PET-OMat-S (machine-learned potential) predicts that GaIn3As2PSb (space group Cm) has a GH of 26.62 GPa, an isotropic Young's modulus in the Voigt–Reuss–Hill (VRH) scheme of 67.60 GPa, a polycrystalline Poisson's ratio ν (Hill average) of 0.270, a HV (empirical estimate) of 4.019 GPa, a longitudinal sound speed in the polycrystalline material of 4.050 km s⁻¹ and an aggregate shear-wave velocity VS of 2.274 km s⁻¹.
r2SCAN+rVV10 with HSE06 band edges predicts that O on Cl's site in PrErH2Cl4 (space group P-6m2) (site 2i at 2/3 1/3 0.14, in equilibrium with the phases into which the crystal would decompose) has a defect formation energy with EF halfway between the VBM and CBM of 2.51 eV.
DFT-r2SCAN gives Al4InN5 (space group Imm2) (-2% biaxial strain in the (001) plane) an a of 3.098 Å, a b of 15.63 Å, a cell length c of 4.576 Å, a crystal density of 4.388 g/cm^3, an average nearest-neighbour interatomic distance of 1.897 Å and a minimum first-shell coordination distance d_min of Al of 1.861 Å.
r2SCAN shifted to the HSE06 gap predicts that RuGdO4 (space group C2/c) has a calculated absorption onset relative to the band gap of 0.07 eV, an E_onset (direct absorption, α = 10/μm) of 2.62 eV, an α at 589 nm (direct transitions only) of 0.00 per μm and an ideal solar cell efficiency for a 0.5 μm thick absorber with direct absorption only of 15.9 %.